Calculated properties

* B3N2P (space group Imm2): DFT-PBEsol lowest zone-center optical phonon frequency (negative if imaginary) 356.6 cm^-1, orientation-averaged phonon thermal conductivity at 300 K 186.9 W/(m K), Tr(κL)/3 at 300 K with zero isotopic mass variance 208.9 W/(m K)
* Rb3MnO4 (space group P21/m): DFT-PBE largest atom-resolved magnetic moment 1.38 μB, μ_0M_s 0.00 T, magnetic energy difference ΔE = E_other − EFM (lowest-energy other order) -1 meV per magnetic atom
* Ba3SiO (space group R-3c): DFT-HSE06 formation energy -1.27 eV/atom
* MgHg2Te3 (space group I-4m2): PET-OMAD-S (machine-learned potential) (remark: without LO-TO splitting) highest phonon wavenumber at q = 0 (without LO–TO splitting) 249 cm^-1
* LiFeP3O9 (space group P1): r²SCAN+U density 2.37 g/cm³
* YPtIn2 (space group Cmcm): DFT-r2SCAN density 9.70 g/cm³, formation energy ΔEcp relative to the most competing phases -5 meV/atom, energy of cohesion 4.54 eV/atom, total DOS at the Fermi energy 0.36 per eV per atom
* ordered Sc0.75In0.125Al0.125N (space group Pmmm), carbon on the nitrogen site (next to 1 Al and 5 Sc), 12.5% C doping: DFT-r2SCAN (remark: doubtful) total magnetization of the cell 0.203 μB, highest spin magnetic moment among all atomic sites 0.079 μB
* AuCu2In (space group P-3m1): DFT-PBEsol density 11.56 g/cm³, mean distance to the closest neighbouring atom 2.661 angstrom, cell length a 2.971 angstrom, length of lattice vector c 8.245 angstrom, average of the 12 shortest interatomic distances from the Cu site 2.827 angstrom